Simulation summary

| compound | space group | case | theory | remark | result |
|---|---|---|---|---|---|
| BaCaIrGa | R3m | - | r2SCAN+rVV10 | - | lightness (L*) 73; a* value 1; CIELAB b* -8; C* value in CIELAB color space 8 |
| monoclinic K₃LuBr₆ | C2/m | on the lattice of K3LaBr6 | r2SCAN+D3(BJ)-ATM | - | theoretical band gap 4.82 eV |
| NbPd₃ (101) [I4/mmm]/BP (110) [F4̄3m] Schottky contact | - | - | r2SCAN+rVV10 with HSE06 band edges | this method failed a lab check: a barrier's change between two metals on one substrate | n-type Schottky barrier height 1.30 eV; p-type Schottky barrier height 0.65 eV |
| orthorhombic Sn₄SSeTe₂ | Cmmm | - | PET-OMAD-S (machine-learned potential) | - | shear modulus (VRH average) 21.12 GPa; VRH-averaged elastic modulus E 55.40 GPa; Poisson's ratio (Voigt–Reuss–Hill average) 0.312; longitudinal sound speed in the polycrystalline material 3.536 km s⁻¹; polycrystalline transverse sound velocity 1.849 km s⁻¹; Debye temperature from elastic constants 202.2 K |
| rhombohedral indium gallium zinc oxide | R3m | Si incorporated on the Ga sublattice, in the growth that favours it most | r2SCAN with HSE06 band edges | further charges may be stable | defect formation energy with EF halfway between the VBM and CBM -0.48 eV |
| Tl (101̄1) [P6₃/mmc]/Rb₂PtS₂ (011) [Immm] interface | - | - | r2SCAN+rVV10 | this method failed a lab check: work of separation | W_sep 0.542 J/m2 |
| tetragonal Zr₃Zn₂Al | P4/mmm | - | r²SCAN | - | shear modulus 38.0 GPa; modulus of elasticity in tension 102 GPa; Poisson ratio 0.34; calculated density 6.42 g cm⁻³; bulk modulus 108 GPa; elastic anisotropy (universal index) 4.9 |
| monoclinic ZrTe₂O₈ | C2/c | - | r²SCAN | - | B0 91 GPa |